Crystal, Space group, Functional, Result
TaNbMoRh, P4mm, DFT (r2SCAN), lightness (L*) 84; a* coordinate in CIELAB color space -1; colour coordinate b* 5; CIELAB chroma 5
BaRh₂SnGe, I4mm, DFT (r2SCAN), lightness (L*) 74; a* coordinate in CIELAB color space 0.00; colour coordinate b* 0.00; CIELAB chroma 0.00
Ca₂ZrPt₇P₃, I4̄m2, DFT (r2SCAN), lightness (L*) 76; a* coordinate in CIELAB color space 2; colour coordinate b* 4; CIELAB chroma 5
Sc₅TeSe₅, C2/m, DFT (r2SCAN), lightness (L*) 47; a* coordinate in CIELAB color space -2; colour coordinate b* -18; CIELAB chroma 19
SrNi2Ga5, Immm, DFT (r2SCAN), lightness (L*) 80; a* coordinate in CIELAB color space 2; colour coordinate b* 9; CIELAB chroma 9
PrPdCd, P6̄2m, DFT (r2SCAN), lightness (L*) 78; a* coordinate in CIELAB color space 0.00; colour coordinate b* 8; CIELAB chroma 8
SrPd₂Zn₅, Immm, DFT (r2SCAN), lightness (L*) 92; a* coordinate in CIELAB color space -2; colour coordinate b* 8; CIELAB chroma 8
Pd5Al6, Immm, DFT (r2SCAN), lightness (L*) 80; a* coordinate in CIELAB color space 10; colour coordinate b* 30; CIELAB chroma 32
Ca₂Cu₄Si₃P, P4mm, DFT (r2SCAN), lightness (L*) 69; a* coordinate in CIELAB color space 2; colour coordinate b* -1; CIELAB chroma 2
BaSr2Au6, P6/mmm, DFT (r2SCAN), lightness (L*) 74; a* coordinate in CIELAB color space -8; colour coordinate b* 10; CIELAB chroma 12
ScHf₂Ni₄Si₄, Immm, DFT (r2SCAN), lightness (L*) 75; a* coordinate in CIELAB color space 2; colour coordinate b* 0.00; CIELAB chroma 2
Ba3Ta2N5F2, I4/mmm, DFT (r2SCAN), lightness (L*) 58; a* coordinate in CIELAB color space -6; colour coordinate b* 1; CIELAB chroma 6
La₂IrSn₄, Amm2, DFT (r2SCAN), lightness (L*) 74; a* coordinate in CIELAB color space 2; colour coordinate b* 2; CIELAB chroma 2
Pd₃Ag₂Sb₂, R3̄m, DFT (r2SCAN), lightness (L*) 79; a* coordinate in CIELAB color space 1; colour coordinate b* 9; CIELAB chroma 9
Sr₂Ir₄SbAs₃, P4̄m2, DFT (r2SCAN), lightness (L*) 74; a* coordinate in CIELAB color space 5; colour coordinate b* 8; CIELAB chroma 9
Pd₄Pt₂In, C2/m, DFT (r2SCAN), lightness (L*) 86; a* coordinate in CIELAB color space 0.00; colour coordinate b* 5; CIELAB chroma 5
Pt₃Tl₂, P6₃/mmc, DFT (r2SCAN), lightness (L*) 84; a* coordinate in CIELAB color space -3; colour coordinate b* 4; CIELAB chroma 5
ZrTi₃Pd₁₂, P4/mmm, DFT (r2SCAN), lightness (L*) 85; a* coordinate in CIELAB color space -2; colour coordinate b* 7; CIELAB chroma 7
La₂IrPd₃Ge₄, P4mm, DFT (r2SCAN), lightness (L*) 72; a* coordinate in CIELAB color space 7; colour coordinate b* 9; CIELAB chroma 11
TiPd₆Tl, P4/mmm, DFT (r2SCAN), lightness (L*) 85; a* coordinate in CIELAB color space -1; colour coordinate b* 1; CIELAB chroma 1
Ca₂Rh₂InSn₃, Cm, DFT (r2SCAN), lightness (L*) 73; a* coordinate in CIELAB color space -2; colour coordinate b* 3; CIELAB chroma 3
Sc₄AsSe₂, Cmcm, DFT (r2SCAN), lightness (L*) 70; a* coordinate in CIELAB color space -3; colour coordinate b* 11; CIELAB chroma 11
BaIn2Ga2, I4/mmm, DFT (r2SCAN), lightness (L*) 82; a* coordinate in CIELAB color space -1; colour coordinate b* -5; CIELAB chroma 5
Ba₄Mg₃Zn, P4/mmm, DFT (r2SCAN), lightness (L*) 79; a* coordinate in CIELAB color space -4; colour coordinate b* 2; CIELAB chroma 5
CrNiRh₂, P4/mmm, DFT (r2SCAN), lightness (L*) 86; a* coordinate in CIELAB color space 0.00; colour coordinate b* -3; CIELAB chroma 3
Hf₃C₂, Fddd, DFT (r2SCAN), lightness (L*) 72; a* coordinate in CIELAB color space 1; colour coordinate b* 4; CIELAB chroma 4
Rh7B3, P63mc, DFT (r2SCAN), lightness (L*) 83; a* coordinate in CIELAB color space 0.00
YAu₄Sb, F4̄3m, DFT (r2SCAN), lightness (L*) 83; a* coordinate in CIELAB color space -2; colour coordinate b* 4; CIELAB chroma 4
CaAu₂, P6₃/mmc, DFT (r2SCAN), lightness (L*) 78; a* coordinate in CIELAB color space -5; colour coordinate b* 0.00; CIELAB chroma 5
Nb₃Ir, Pm3̄n, DFT (r2SCAN), lightness (L*) 84; a* coordinate in CIELAB color space -2; colour coordinate b* 2; CIELAB chroma 3
Sr₂La₄As₃N₂, I4/mmm, r²SCAN+rVV10, lightness (L*) 61; a* coordinate in CIELAB color space 4; colour coordinate b* -7; CIELAB chroma 8
HfTi2Nb2, P21/m, DFT (r2SCAN), lightness (L*) 80; a* coordinate in CIELAB color space 4; colour coordinate b* 4; CIELAB chroma 5